Computed values

r2SCAN predicts that Sc₄HfZr₃ in No. 31 has an elastic modulus c11 of 137 GPa, an elastic modulus c12 of 44.7 GPa, an elastic modulus c13 of 45.5 GPa, an elastic modulus c22 of 119 GPa, an elastic modulus c23 of 51.4 GPa and an elastic modulus c33 of 136 GPa.
r²SCAN+rVV10 gives RbScF₄ in No. 59 a V/N of 16.1 Å³/atom.
r²SCAN with HSE06 band edges predicts that O vacancy in Ti3Sn7O20 in Cmmm (site 8o at 0.2 0 0.3, in the growth that favours it most) (remark: further charges may be stable) has a defect formation energy at the valence band maximum (q = +2) of -3.17 eV, a defect formation energy at the valence band maximum (q = +1) of -0.75 eV and a defect formation energy at the valence band maximum (q = 0) of 1.51 eV.
r2SCAN gives Ga₇PAs₄Sb₂ in No. 160 a V/N of 24.1 Å³/atom.
r2SCAN gives the (001) surface plane of Cu₄TiS₄ in No. 121 (terminated by Cu over 2 S, from the bulk band edges) a surface electron affinity χ of 4.58 eV.
r²SCAN shifted to the HSE06 gap predicts that CaMg2RuH8 in P-3m1 has a direct absorption edge (α = 1 μm⁻¹) of 4.83 eV, a calculated absorption onset energy minus bandgap of 1.16 eV, a direct absorption edge (α = 10 μm⁻¹) of 5.07 eV, a direct-transition absorption coefficient α(589 nm) of 0.00 per μm and a theoretical maximum power conversion efficiency of a 0.5 μm thick solar cell from direct absorption of 0.0 %.
r2SCAN predicts that Fe₈Si in No. 139 has an absorptive part of the interband relative permittivity at 0.5 eV of 80, an absorptive part of the interband relative permittivity at 0.75 eV of 46, an absorptive part of the interband relative permittivity at 1 eV of 34, an absorptive part of the interband relative permittivity at 1.25 eV of 28, an absorptive part of the interband relative permittivity at 1.5 eV of 23 and an absorptive part of the interband relative permittivity at 2 eV of 19.
r²SCAN+rVV10 gives La₆SbSe₃S₂ in No. 12 a shear modulus of elasticity of 38.5 GPa, a modulus of elasticity of 98.4 GPa, a Poisson ratio (ν) of 0.28, a density of 6.15 g cm⁻³, a bulk modulus of elasticity of 74.1 GPa and an elastic anisotropy index Aᵁ of 2.3.